[r2SCAN on a learned potential's paths] CaHgSn intermetallic [P6_3mc], calcium vacancy diffusion, path: the easiest that leads in all three directions: migration barrier in all three directions = 1.80 eV
[r2SCAN on a learned potential's paths] yttrium molybdenum oxide (Y2Mo4O15) [P2_1/c], yttrium vacancy diffusion, ion charge: 3, path: the easiest that leads in all three directions (remark: The barrier in all three directions came out 0.31 eV below that of the easiest path, which can't be so. The two calculations each had a search of their own, and differ in their size corrections or in the hops that they took to DFT, so both are that unsure): migration barrier in all three directions = 2.45 eV
[r2SCAN on a learned potential's paths] trisilver arsenate (Ag3AsO4) [P-43n], silver vacancy diffusion, ion charge: 1, path: the easiest that leads in all three directions: migration barrier in all three directions = 0.28 eV
[r2SCAN on a learned potential's paths] stannite copper cadmium tin sulphide, copper vacancy diffusion, ion charge: 1, path: the easiest that leads in all three directions: migration barrier in all three directions = 1.30 eV